DFT results

Compound; Symmetry; System; Functional; Remark; Result; measured
Fe9ZrSc2; R-3m; -; DFT-r2SCAN; -; "mean Bader basin volume (Sc) 11.0 Å³; mean Bader basin volume (Zr) 14.9 Å³; mean Bader basin volume (Fe) 14.8 Å³"; -
TlNa2PSe4; I-42m; -; DFT-HSE06; -; volume 29 Å³ per atom; -
greenockite (cadmium monosulfide); -; -; AM05; -; "elastic constant C33 92.9 GPa; elastic constant C44 16.1 GPa; elastic constant C66 18.1 GPa"; C33 93.8 GPa (hexagonal, single crystal, constant electric field), C44 14.7 GPa (hexagonal, single crystal, 293 K, ultrasonic), C66 16.2 GPa (hexagonal, class 6mm)
TlSmSe2; R-3m; -; r²SCAN+rVV10 shifted to the HSE06 gap; 4f levels left out; "computed onset above band gap 0.95 eV; onset of direct absorption at 10 per μm 3.38 eV; direct absorption at 589 nm 0.00 per μm; efficiency of an ideal solar cell 0.5 μm thick by direct absorption 6.0 %"; -
Al2ZnAu4Ca; R-3m; -; DFT-r2SCAN; -; "electrons per atom (filled shells, Au 5d) 9.7; band centre from the Fermi level (filled shells, Au 5d) -5.28 eV; electrons per atom (filled shells, Zn 3d) 10; band centre from the Fermi level (filled shells, Zn 3d) -8.10 eV; electrons per atom (filled shells, Al 3p) 2.7; band centre from the Fermi level (filled shells, Al 3p) -3.78 eV"; -
ordered MgSn0.5Si0.5N2; P2221; -; DFT-HSE06; -; "lattice constant a 4.717 Å; lattice constant b 8.810 Å; lattice constant c 4.670 Å"; -
Sc3YC3; P213; (110) face; HSE06, as a correction to r²SCAN+rVV10; -; "surface ionisation energy by HSE06 at the most stable face 3.45 eV; surface electron affinity by HSE06 2.29 eV"; -
melt-quenched amorphous silicon aluminum zirconium oxynitride (Al/(Si+Al+Zr) = 0.32, Zr/(Si+Al+Zr) = 0.08, N/(N+O) = 0.51); -; -; DFT-r2SCAN; a learned potential made the glass; static dielectric constant 8.739; -